Calculated properties

TbCo8As2P3 (space group Pmmn) was studied in DFT-PBE, where its volume of the conventional unit cell (Z = 2) equals 356.4 Å³. IrBS3 (space group C2/m) was studied in DFT-r2SCAN, where its volume of the unit cell (Z = 4) equals 301.8 Å³. KTiNbO5 (space group Pnma) was studied in r2SCAN+rVV10, where its unit-cell volume equals 442.2 Å³, its number of atoms in the cell equals 32 and its volume per atom equals 13.82 Å³. Within DFT-PBEsol, Ta2Al3 (space group C2/m) is found to have a cell volume of 163.3 Å³ and a number of formula units Z of 2. Hf5NbSi4 (space group P4/m) was studied in DFT-r2SCAN, where its unit cell volume equals 175.7 Å³ and its number of formula units Z equals 1. Ba3MgTa2O9 (space group P-3m1) was studied in GAM, where its volume of the conventional unit cell (15 atoms) equals 213.3 Å³ and its volume per atom equals 14.22 Å³. K2NaOI (space group P4/mmm) was studied in r2SCAN+rVV10, where its unit cell volume (Z = 1) equals 131.4 Å³. Within PET-MAD-S 1.6 (machine-learned potential), Cu2SnSb (space group P-6m2) is found to have a cell volume V (4 atoms) of 76.05 Å³ and a volume per atom of 19.01 Å³. Within DFT-PBEsol, Mo3Co (space group Pm-3n) is found to have a unit cell volume of 112.9 Å³, a number of formula units Z of 2 and a volume per atom of 14.11 Å³. Within DFT-r2SCAN, Y4PtPS2 (space group P2/m) is found to have a cell volume V of 180.5 Å³ and a number of formula units Z of 1. Within DFT-r2SCAN, Ag3HgVO4 (space group R3m) is found to have a unit-cell volume (hexagonal axes) of 494.9 Å³ and a number of formula units Z of 3. Within optB86b-vdW, La2GeI2 (space group R-3m) is found to have a volume of the conventional unit cell (hexagonal axes) of 554.2 Å³ and a number of formula units Z of 3. Within DFT-r2SCAN, NbFeGe (space group P-62m) is found to have a conventional cell volume (9 atoms) of 131.8 Å³. Within PBEsol+D3, PbFCl-type BaFCl is found to have a unit-cell volume of 133.9 Å³ and a number of formula units Z of 2. Sc6GeAs2Te3 (space group C2/m) was studied in DFT-r2SCAN, where its cell volume equals 553.2 Å³ and its number of formula units Z equals 2. Within DFT-PBEsol, KScHf2O6 (space group Amm2) is found to have a cell volume V (20 atoms) of 274.7 Å³ and a volume per atom of 13.73 Å³.